When LiMgGa (space group P-62m) (wavelength: 250, thickness: 10) is calculated with DFT-PBE, the chroma C* is 2, the share of sunlight that a flat surface absorbs is 28 %, the share of daylight that a film 10 nm thick passes is 12 % and the width of the hyperbolic range of photon energy is 0.00 eV.
We ran DFT-PBEsol on BaZnGe3 (space group I-4m2) (wavelength: 800, thickness: 10) and found that its chroma C* is 1, its share of sunlight that a flat surface absorbs is 37 %, its transmittance of daylight through a film 10 nm thick is 16 %, its width of the hyperbolic range of photon energy is 0.00 eV and its contrast of the reflectance between polarisations at 800 nm is 10 points.
We ran r²SCAN+rVV10 on BaRhH2 (space group P4/mmm) (wavelength: 633, thickness: 10) and found that its chroma C* is 8, its share of sunlight that a flat surface absorbs is 47 %, its transmittance of daylight through a film 10 nm thick is 45 %, its width of the hyperbolic range of photon energy is 0.92 eV and its contrast of the reflectance between polarisations at 633 nm is 11 points.
We ran DFT-PBEsol on MgCdAs (space group F-43m) (wavelength: 800, thickness: 10) and found that its chroma C* is 20, its share of sunlight that a flat surface absorbs is 45 %, its transmittance of daylight through a film 10 nm thick is 41 %, its width of the hyperbolic range of photon energy is 0.00 eV and its contrast of the reflectance between polarisations at 800 nm is 0 points.
When Lu2SnC MAX phase (wavelength: 633, thickness: 10) is calculated with DFT-PBEsol, the chroma C* is 10, the share of sunlight that a flat surface absorbs is 46 %, the transmittance of daylight through a film 10 nm thick is 37 %, the width of the hyperbolic range of photon energy is 0.47 eV and the contrast of the reflectance between polarisations at 633 nm is 26 points.
We ran DFT-PBE on Mg2Pd (space group Pnma) (wavelength: 633, thickness: 10) and found that its chroma C* is 14, its share of sunlight that a flat surface absorbs is 22 %, its transmittance of daylight through a film 10 nm thick is 44 %, its width of the hyperbolic range of photon energy is 0.00 eV and its contrast of the reflectance between polarisations at 633 nm is 5 points.
When Mg2Cu (space group Pnma) (wavelength: 633, thickness: 10) is calculated with DFT (r2SCAN), the chroma C* is 2, the share of sunlight that a flat surface absorbs is 13 %, the transmittance of daylight through a film 10 nm thick is 28 %, the width of the hyperbolic range of photon energy is 0.00 eV, the contrast of the reflectance between polarisations at 633 nm is 3 points and the mean absorption of a small sphere in water from 400 to 700 nm is 8.6 μm² per μm³.